- BaCaLa2Ni (space group P4/mmm): DFT (r2SCAN) L* value 80, a* 3, yellowness (b*) 0.00, CIE 1976 a,b chroma 3
- La3FeO7 (space group Cmcm): r2SCAN+U elastic modulus c44 49.1 GPa, elastic modulus c55 57.0 GPa, elastic modulus c66 52.6 GPa
- LaSi/AlGaN2(10-10): DFT (r2SCAN) interface energy 0.59 J/m2
- Pt2NiCo (space group P-6m2): WC density of states within about 0.2 eV of the Fermi energy 1.266 states/eV per atom, spin polarization P close to the Fermi level -68.63 %, maximum site-projected spin moment 1.946 μ_B
- Hf3Ac2K2O10 (space group I4/mmm): hybrid DFT (HSE06) theoretical energy gap 5.3 eV
- Cu2InAlSe4 (space group I-4), In on Al's site, in the growth that favours it most: r2SCAN with HSE06 band edges formation energy ΔEf with the Fermi level at the center of the bandgap 0.07 eV
- SrMgRhCu (space group R3m): DFT (r2SCAN) shear modulus 24.5 GPa, E 63.3 GPa, lateral contraction ratio ν 0.29, density 5.11 g/cc, B 48.7 GPa, elastic anisotropy (universal index) 0.99
- Ti2CrAg2S6 (space group C2/m): hybrid DFT (HSE06) theoretical energy gap 1.1 eV